compound  space group  functional  V_MLIP (MLIP-relaxed geometry, not DFT-relaxed) [Å3/atom]  formation energy from a machine-learning potential on its own relaxed structure without DFT relaxation [eV per atom]  energy relative to competing phases from a machine-learning potential, on a geometry optimized with the potential but not with DFT [meV/atom]
B12Se5  R32  a learned potential, on a structure that the potential relaxed and DFT didn't  12.24  -0.032  183
IrAl4  C2/c  a learned potential, on a structure that the potential relaxed and DFT didn't  16.39  -0.482  109
AuRhTe3  R3m  a learned potential, on a structure that the potential relaxed and DFT didn't  23.40  -0.137  185